Calculated properties

Ag2SiSe3 (space group Cmc21, no. 36) was studied in PET-OMAD-S (machine-learned potential), where its compression modulus equals 49 GPa. Within PBEsol, Nb3GaN (space group Cmcm, no. 63) is found to have a compression modulus of 222 GPa. Ti3MoAl2 (space group Cmmm, no. 65) (on the lattice of Ti3MoGa2) was studied in SevenNet-l3i5 (machine-learned potential), where its compression modulus equals 125 GPa. Within r²SCAN, LaNi2Si (space group R-3m, no. 166) is found to have a compression modulus of 109 GPa. Cs2NiAl4Si2 (space group I4/mmm) was studied in r2SCAN+rVV10, where its compression modulus equals 32 GPa. La3Ir2Si4 (space group C2/m, no. 12) was studied in r²SCAN, where its compression modulus equals 102 GPa. Within r²SCAN, BaAgGaF6 (space group P312, no. 149) is found to have a compression modulus of 56 GPa. TaSb2 (space group C2/m) was studied in r²SCAN, where its compression modulus equals 109 GPa. When it is measured, the bulk modulus is 131.2 GPa (monoclinic, third-order Birch-Murnaghan fit, high-pressure synchrotron XRD). Sc2Y (space group I4/mmm, no. 139) was studied in r²SCAN, where its compression modulus equals 46 GPa. K2TlBi (space group Fm-3m, no. 225) was studied in r2SCAN+rVV10, where its compression modulus equals 19 GPa. Ti2TeSe6 (space group C2/m, no. 12) was studied in r2SCAN+rVV10, where its compression modulus equals 33 GPa. LiAgB2Se4 (space group I-4, no. 82) was studied in PBEsol, where its compression modulus equals 71 GPa. Ca4PtPb3 (space group P4/mmm, no. 123) was studied in r²SCAN, where its compression modulus equals 45 GPa. Within r²SCAN, Pt6AuZn5 (space group Immm) is found to have a compression modulus of 198 GPa. Within r2SCAN+rVV10, ZnGeF4 (space group P-1, no. 2) is found to have a compression modulus of 31 GPa. Within r²SCAN, ZrV2Al4 (space group I4/mmm, no. 139) is found to have a compression modulus of 122 GPa.